We ran r2SCAN on Ni5AlAs [P4/mmm] (remark: metallic, and in good metals electrons carry most of the heat) and found that its electronic contribution to the thermal conductivity at 300 K (Wiedemann–Franz law) is 62 W m-1 K-1, its ratio of bulk modulus to shear modulus is 2.13, its longitudinal sound velocity is 6.23 km/s, its transverse acoustic velocity is 3.35 km/s, its average sound velocity is 3.74 km/s, its Debye temperature is 489 K and its lower limit of lattice thermal conductivity is 1.4 W m-1 K-1.

When Cr3Si-type Nb3Rh (absolute temperature 300 K) is calculated with r2SCAN (remark: metallic, and in good metals electrons carry most of the heat; the lattice part leaves out scattering by electrons, so may be too high), the electronic contribution to the thermal conductivity at 300 K (Wiedemann–Franz law) is 23 W m-1 K-1, the phonon thermal conductivity is 36 W m-1 K-1, the isotopically pure κph is 36 W m-1 K-1, the κph with boundary scattering for 100 nm grains is 21 W m-1 K-1, the phonon thermal diffusivity is 15 mm²/s, the ρc_v is 2.30 MJ/(m³ K) and the heat-capacity-weighted phonon–phonon linewidth in per cent of frequency is 0.24.

We ran r2SCAN on ε-Ni3N (absolute temperature 300 K) (remark: metallic, and in good metals electrons carry most of the heat; the lattice part leaves out scattering by electrons, so may be too high) and found that its electronic contribution to the thermal conductivity at 300 K (Wiedemann–Franz law) is 26 W m-1 K-1, its lattice contribution to the thermal conductivity parallel to a is 5.6 W m-1 K-1, its b-direction phonon thermal conductivity kph is 5.6 W m-1 K-1 and its lattice thermal conductivity along the c axis is 7.9 W m-1 K-1.

When tetragonal BaSrCa2Cu [P4/mmm] is calculated with r2SCAN (remark: metallic, and in good metals electrons carry most of the heat), the electronic contribution to the thermal conductivity at 300 K (Wiedemann–Franz law) is 17 W m-1 K-1, the ratio of bulk modulus to shear modulus is 1.55, the longitudinal sound velocity is 3.46 km/s, the transverse acoustic velocity is 2.04 km/s, the average sound velocity is 2.26 km/s, the Debye temperature is 192 K and the lower limit of lattice thermal conductivity is 0.34 W m-1 K-1.

When Ca3Ni4Ga4 [I-43m] is calculated with r2SCAN (remark: metallic, and in good metals electrons carry most of the heat), the electronic contribution to the thermal conductivity at 300 K (Wiedemann–Franz law) is 21 W m-1 K-1, the ratio of bulk modulus to shear modulus is 2.15, the longitudinal sound velocity is 5.14 km/s, the transverse acoustic velocity is 2.75 km/s, the average sound velocity is 3.07 km/s, the Debye temperature is 350 K and the lower limit of lattice thermal conductivity is 0.87 W m-1 K-1.

We ran r2SCAN on WRh2Cu [I4/mmm] (remark: metallic, and in good metals electrons carry most of the heat) and found that its electronic contribution to the thermal conductivity at 300 K (Wiedemann–Franz law) is 77 W m-1 K-1, its ratio of bulk modulus to shear modulus is 2.46, its longitudinal sound velocity is 5.59 km/s, its transverse acoustic velocity is 2.87 km/s, its average sound velocity is 3.22 km/s, its Debye temperature is 401 K and its lower limit of lattice thermal conductivity is 1.1 W m-1 K-1.

We ran r2SCAN on cubic CoNi3Si8 [Pm-3m] (remark: metallic, and in good metals electrons carry most of the heat) and found that its electronic contribution to the thermal conductivity at 300 K (Wiedemann–Franz law) is 93 W m-1 K-1, its ratio of bulk modulus to shear modulus is 2.07, its longitudinal sound velocity is 7.65 km/s, its transverse acoustic velocity is 4.14 km/s, its average sound velocity is 4.62 km/s, its Debye temperature is 589 K and its lower limit of lattice thermal conductivity is 1.6 W m-1 K-1.

When orthorhombic Sc3GeN [Cmcm] is calculated with r2SCAN (remark: metallic, and in good metals electrons carry most of the heat), the electronic contribution to the thermal conductivity at 300 K (Wiedemann–Franz law) is 17 W m-1 K-1, the ratio of bulk modulus to shear modulus is 1.41, the longitudinal sound velocity is 7.12 km/s, the transverse acoustic velocity is 4.30 km/s, the average sound velocity is 4.75 km/s, the Debye temperature is 553 K and the lower limit of lattice thermal conductivity is 1.3 W m-1 K-1.

When skutterudite-type NiP3 is calculated with r2SCAN (remark: metallic, and in good metals electrons carry most of the heat), the electronic contribution to the thermal conductivity at 300 K (Wiedemann–Franz law) is 11 W m-1 K-1, the ratio of bulk modulus to shear modulus is 1.52, the longitudinal sound velocity is 7.50 km/s, the transverse acoustic velocity is 4.44 km/s, the average sound velocity is 4.92 km/s, the Debye temperature is 596 K and the lower limit of lattice thermal conductivity is 1.5 W m-1 K-1.

When ZrNiBi [F-43m] is calculated with r2SCAN (remark: metallic, and in good metals electrons carry most of the heat), the electronic contribution to the thermal conductivity at 300 K (Wiedemann–Franz law) is 14 W m-1 K-1, the ratio of bulk modulus to shear modulus is 2.63, the longitudinal sound velocity is 4.20 km/s, the transverse acoustic velocity is 2.11 km/s, the average sound velocity is 2.37 km/s, the Debye temperature is 259 K and the lower limit of lattice thermal conductivity is 0.63 W m-1 K-1.

We ran r2SCAN on tetragonal SrRh4Si3 [P4/mmm] (remark: metallic, and in good metals electrons carry most of the heat) and found that its electronic contribution to the thermal conductivity at 300 K (Wiedemann–Franz law) is 45 W m-1 K-1, its ratio of bulk modulus to shear modulus is 1.56, its longitudinal sound velocity is 5.11 km/s, its transverse acoustic velocity is 3.01 km/s, its average sound velocity is 3.33 km/s, its Debye temperature is 389 K and its lower limit of lattice thermal conductivity is 0.95 W m-1 K-1.

When cubic ZnMn2Se4 [Fd-3m] is calculated with r2SCAN (remark: metallic, and in good metals electrons carry most of the heat), the electronic thermal conductivity at 300 K from the Wiedemann–Franz law (PBEsol) is 7.8 W m-1 K-1, the ratio of bulk modulus to shear modulus is 3.69, the longitudinal sound velocity is 4.16 km/s, the transverse acoustic velocity is 1.85 km/s, the average sound velocity is 2.09 km/s, the Debye temperature is 224 K and the lower limit of lattice thermal conductivity is 0.56 W m-1 K-1.

We ran r2SCAN on ScHf2B6 [P6/mmm] (remark: metallic, and in good metals electrons carry most of the heat) and found that its electronic contribution to the thermal conductivity at 300 K (Wiedemann–Franz law) is 120 W m-1 K-1, its ratio of bulk modulus to shear modulus is 0.97, its longitudinal sound velocity is 8.04 km/s, its transverse acoustic velocity is 5.29 km/s, its average sound velocity is 5.80 km/s, its Debye temperature is 804 K and its lower limit of lattice thermal conductivity is 2.2 W m-1 K-1.

When cubic NiSi2 [Fm-3m] is calculated with r2SCAN (remark: metallic, and in good metals electrons carry most of the heat), the electronic contribution to the thermal conductivity at 300 K (Wiedemann–Franz law) is 63 W m-1 K-1, the ratio of bulk modulus to shear modulus is 2.79, the longitudinal sound velocity is 7.01 km/s, the transverse acoustic velocity is 3.45 km/s, the average sound velocity is 3.87 km/s, the Debye temperature is 490 K and the lower limit of lattice thermal conductivity is 1.4 W m-1 K-1.

We ran r2SCAN on hexagonal YCuGe [P6_3/mmc] (remark: metallic, and in good metals electrons carry most of the heat) and found that its electronic contribution to the thermal conductivity at 300 K (Wiedemann–Franz law) is 15 W m-1 K-1, its ratio of bulk modulus to shear modulus is 1.61, its longitudinal sound velocity is 5.20 km/s, its transverse acoustic velocity is 3.03 km/s, its average sound velocity is 3.36 km/s, its Debye temperature is 374 K and its lower limit of lattice thermal conductivity is 0.88 W m-1 K-1.

When trigonal BaYPd2P2 [P-3m1] is calculated with r2SCAN (remark: metallic, and in good metals electrons carry most of the heat), the electronic contribution to the thermal conductivity at 300 K (Wiedemann–Franz law) is 34 W m-1 K-1, the ratio of bulk modulus to shear modulus is 2.25, the longitudinal sound velocity is 4.80 km/s, the transverse acoustic velocity is 2.54 km/s, the average sound velocity is 2.83 km/s, the Debye temperature is 304 K and the lower limit of lattice thermal conductivity is 0.71 W m-1 K-1.